Simulation summary

1. Nb4Au3 (P6/mmm): r2SCAN+D3(BJ)-ATM density of states within about 0.2 eV of the Fermi level 0.898 states/eV per atom
2. YTaGe (I4/mmm): WC density of states within about 0.2 eV of the Fermi level 1.022 states/eV per atom
3. MoPt5(10-10) slab (P-62m), 4.1 Å thin film: HSE06 density of states within about 0.2 eV of the Fermi level 0.916 states/eV per atom
4. Ni2Al5, slab model of the (001) surface, about 10 Å thick, with gallium in place of the outermost aluminum: BEEF-vdW density of states within about 0.2 eV of the Fermi level 0.407 states/eV per atom